compound, space group, functional, result
Sr3Rh3Zn, Cmcm, r2SCAN meta-GGA, absorptive part of the interband relative permittivity at 0.5 eV 37; absorptive part of the interband relative permittivity at 0.75 eV 36; absorptive part of the interband relative permittivity at 1 eV 24; absorptive part of the interband relative permittivity at 1.25 eV 23; absorptive part of the interband relative permittivity at 1.5 eV 22; absorptive part of the interband relative permittivity at 2 eV 18
Mg5 Zr1, "C2/m, monoclinic", r2SCAN meta-GGA, absorptive part of the interband relative permittivity at 3 eV 12; absorptive part of the interband relative permittivity at 5 eV 1.9
Bi3 In12 Mg1, "P4/mmm, tetragonal", r2SCAN meta-GGA, absorptive part of the interband relative permittivity at 0.5 eV 244; absorptive part of the interband relative permittivity at 0.75 eV 139; absorptive part of the interband relative permittivity at 1 eV 82; absorptive part of the interband relative permittivity at 1.25 eV 56; absorptive part of the interband relative permittivity at 1.5 eV 34; absorptive part of the interband relative permittivity at 2 eV 21
Cu2 Mg1 Ru1 Y4, "R-3m, rhombohedral", r2SCAN meta-GGA, absorptive part of the interband relative permittivity at 0.5 eV 62; absorptive part of the interband relative permittivity at 0.75 eV 42; absorptive part of the interband relative permittivity at 1 eV 21; absorptive part of the interband relative permittivity at 1.25 eV 13; absorptive part of the interband relative permittivity at 1.5 eV 13; absorptive part of the interband relative permittivity at 2 eV 15
fluorite-type LaH2, Fm-3m, r2SCAN meta-GGA, absorptive part of the interband relative permittivity at 0.5 eV 0.00; absorptive part of the interband relative permittivity at 0.75 eV 0.00; absorptive part of the interband relative permittivity at 1 eV 0.00; absorptive part of the interband relative permittivity at 1.25 eV 0.00; absorptive part of the interband relative permittivity at 1.5 eV 0.23; absorptive part of the interband relative permittivity at 2 eV 11
Ge1 Mn2 Ni3, "R-3m, rhombohedral", r2SCAN meta-GGA, absorptive part of the interband relative permittivity at 0.5 eV 83; absorptive part of the interband relative permittivity at 0.75 eV 48; absorptive part of the interband relative permittivity at 1 eV 41; absorptive part of the interband relative permittivity at 1.25 eV 37; absorptive part of the interband relative permittivity at 1.5 eV 29; absorptive part of the interband relative permittivity at 2 eV 21
Ge2 Ir1 Rh1 Y2, "Pmc21, orthorhombic", r2SCAN meta-GGA, absorptive part of the interband relative permittivity at 0.5 eV 33; absorptive part of the interband relative permittivity at 0.75 eV 27; absorptive part of the interband relative permittivity at 1 eV 27; absorptive part of the interband relative permittivity at 1.25 eV 24; absorptive part of the interband relative permittivity at 1.5 eV 19; absorptive part of the interband relative permittivity at 2 eV 13
Au4 Ba1 In2, "I4/mcm, tetragonal", r2SCAN meta-GGA, absorptive part of the interband relative permittivity at 0.5 eV 46; absorptive part of the interband relative permittivity at 0.75 eV 26; absorptive part of the interband relative permittivity at 1 eV 14; absorptive part of the interband relative permittivity at 1.25 eV 17; absorptive part of the interband relative permittivity at 1.5 eV 19; absorptive part of the interband relative permittivity at 2 eV 21
Ca2 Cu1 Ge4 Pt3, "P-4m2, tetragonal", r2SCAN meta-GGA, absorptive part of the interband relative permittivity at 0.5 eV 83; absorptive part of the interband relative permittivity at 0.75 eV 50; absorptive part of the interband relative permittivity at 1 eV 34; absorptive part of the interband relative permittivity at 1.25 eV 21; absorptive part of the interband relative permittivity at 1.5 eV 19; absorptive part of the interband relative permittivity at 2 eV 12
Ba1 Ge1 Sc1, "P4/nmm, tetragonal", r2SCAN meta-GGA, absorptive part of the interband relative permittivity at 3 eV 11; absorptive part of the interband relative permittivity at 5 eV 6.3
Ag3 Ga8, "Pm-3m, cubic", r2SCAN meta-GGA, absorptive part of the interband relative permittivity at 3 eV 7.3; absorptive part of the interband relative permittivity at 5 eV 3.1
Ca4YAu5, P4/mmm, r2SCAN meta-GGA, absorptive part of the interband relative permittivity at 3 eV 6.3; absorptive part of the interband relative permittivity at 5 eV 5.8
Au4 Si1, "C2221, orthorhombic", r2SCAN meta-GGA, absorptive part of the interband relative permittivity at 3 eV 13; absorptive part of the interband relative permittivity at 5 eV 6.0
Pd3 Y2 Zn1, "P63/mmc, hexagonal", r2SCAN meta-GGA, absorptive part of the interband relative permittivity at 3 eV 12; absorptive part of the interband relative permittivity at 5 eV 6.1
Ag4 Ca1 Y3, "P4/mmm, tetragonal", r2SCAN meta-GGA, absorptive part of the interband relative permittivity at 0.5 eV 86; absorptive part of the interband relative permittivity at 0.75 eV 47; absorptive part of the interband relative permittivity at 1 eV 18; absorptive part of the interband relative permittivity at 1.25 eV 8.7; absorptive part of the interband relative permittivity at 1.5 eV 6.7; absorptive part of the interband relative permittivity at 2 eV 4.7
Ti2AuN, Cmcm, r2SCAN meta-GGA, absorptive part of the interband relative permittivity at 0.5 eV 66; absorptive part of the interband relative permittivity at 0.75 eV 42; absorptive part of the interband relative permittivity at 1 eV 40; absorptive part of the interband relative permittivity at 1.25 eV 32; absorptive part of the interband relative permittivity at 1.5 eV 28; absorptive part of the interband relative permittivity at 2 eV 20
Y3Ru2Zn9, Immm, r2SCAN meta-GGA, absorptive part of the interband relative permittivity at 0.5 eV 99; absorptive part of the interband relative permittivity at 0.75 eV 61; absorptive part of the interband relative permittivity at 1 eV 44; absorptive part of the interband relative permittivity at 1.25 eV 32; absorptive part of the interband relative permittivity at 1.5 eV 24; absorptive part of the interband relative permittivity at 2 eV 17
corundum-type Tl2O3, -, r2SCAN meta-GGA, absorptive part of the interband relative permittivity at 3 eV 3.1; absorptive part of the interband relative permittivity at 5 eV 5.0
TiCu2Ga3, Cmmm, r2SCAN meta-GGA, absorptive part of the interband relative permittivity at 3 eV 21; absorptive part of the interband relative permittivity at 5 eV 9.7
Cr2 V1 W1, "P4/mmm, tetragonal", r2SCAN meta-GGA, absorptive part of the interband relative permittivity at 0.5 eV 25; absorptive part of the interband relative permittivity at 0.75 eV 21; absorptive part of the interband relative permittivity at 1 eV 19; absorptive part of the interband relative permittivity at 1.25 eV 22; absorptive part of the interband relative permittivity at 1.5 eV 22; absorptive part of the interband relative permittivity at 2 eV 34
Al1 Cu3 Mg2, "P63/mmc, hexagonal", r2SCAN meta-GGA, absorptive part of the interband relative permittivity at 0.5 eV 85; absorptive part of the interband relative permittivity at 0.75 eV 60; absorptive part of the interband relative permittivity at 1 eV 49; absorptive part of the interband relative permittivity at 1.25 eV 41; absorptive part of the interband relative permittivity at 1.5 eV 24; absorptive part of the interband relative permittivity at 2 eV 26
B1 C1 Zr2, "Cmcm, orthorhombic", r2SCAN meta-GGA, absorptive part of the interband relative permittivity at 3 eV 13; absorptive part of the interband relative permittivity at 5 eV 8.9
Cu5 Zn7, "C2/m, monoclinic", r2SCAN meta-GGA, absorptive part of the interband relative permittivity at 0.5 eV 113; absorptive part of the interband relative permittivity at 0.75 eV 47; absorptive part of the interband relative permittivity at 1 eV 23; absorptive part of the interband relative permittivity at 1.25 eV 12; absorptive part of the interband relative permittivity at 1.5 eV 7.7; absorptive part of the interband relative permittivity at 2 eV 7.9
Ru1 Sn1, "Pm-3m, cubic", r2SCAN meta-GGA, absorptive part of the interband relative permittivity at 0.5 eV 59; absorptive part of the interband relative permittivity at 0.75 eV 27; absorptive part of the interband relative permittivity at 1 eV 24; absorptive part of the interband relative permittivity at 1.25 eV 20; absorptive part of the interband relative permittivity at 1.5 eV 18; absorptive part of the interband relative permittivity at 2 eV 24
RhHf2N2, I4/mmm, r2SCAN meta-GGA, absorptive part of the interband relative permittivity at 0.5 eV 7.5; absorptive part of the interband relative permittivity at 0.75 eV 5.8; absorptive part of the interband relative permittivity at 1 eV 3.3; absorptive part of the interband relative permittivity at 1.25 eV 3.2; absorptive part of the interband relative permittivity at 1.5 eV 3.6; absorptive part of the interband relative permittivity at 2 eV 4.0
O1 P1 Sb1 Sc3, "P21/m, monoclinic", r2SCAN meta-GGA, absorptive part of the interband relative permittivity at 0.5 eV 22; absorptive part of the interband relative permittivity at 0.75 eV 13; absorptive part of the interband relative permittivity at 1 eV 7.8; absorptive part of the interband relative permittivity at 1.25 eV 5.4; absorptive part of the interband relative permittivity at 1.5 eV 5.5; absorptive part of the interband relative permittivity at 2 eV 7.5
Na2Pt3Ga, R-3m, r2SCAN meta-GGA, absorptive part of the interband relative permittivity at 3 eV 12; absorptive part of the interband relative permittivity at 5 eV 4.2
Mg3 Sn5, "Cmmm, orthorhombic", r2SCAN meta-GGA, absorptive part of the interband relative permittivity at 0.5 eV 134; absorptive part of the interband relative permittivity at 0.75 eV 89; absorptive part of the interband relative permittivity at 1 eV 65; absorptive part of the interband relative permittivity at 1.25 eV 46; absorptive part of the interband relative permittivity at 1.5 eV 40; absorptive part of the interband relative permittivity at 2 eV 20
Ir2 Mg1 Ni1, "Cm, monoclinic", r2SCAN meta-GGA, absorptive part of the interband relative permittivity at 0.5 eV 121; absorptive part of the interband relative permittivity at 0.75 eV 78; absorptive part of the interband relative permittivity at 1 eV 48; absorptive part of the interband relative permittivity at 1.25 eV 36; absorptive part of the interband relative permittivity at 1.5 eV 36; absorptive part of the interband relative permittivity at 2 eV 29
Au3 Ge4 La2 Pd1, "P-4m2, tetragonal", r2SCAN meta-GGA, absorptive part of the interband relative permittivity at 3 eV 12; absorptive part of the interband relative permittivity at 5 eV 7.7
Au6 Ga1 In1, "P4/mmm, tetragonal", r2SCAN meta-GGA, absorptive part of the interband relative permittivity at 0.5 eV 83; absorptive part of the interband relative permittivity at 0.75 eV 25; absorptive part of the interband relative permittivity at 1 eV 16; absorptive part of the interband relative permittivity at 1.25 eV 13; absorptive part of the interband relative permittivity at 1.5 eV 14; absorptive part of the interband relative permittivity at 2 eV 11
Ga3 Ti2 Zn3, "Pmmm, orthorhombic", r2SCAN meta-GGA, absorptive part of the interband relative permittivity at 0.5 eV 16; absorptive part of the interband relative permittivity at 0.75 eV 12; absorptive part of the interband relative permittivity at 1 eV 13; absorptive part of the interband relative permittivity at 1.25 eV 14; absorptive part of the interband relative permittivity at 1.5 eV 18; absorptive part of the interband relative permittivity at 2 eV 20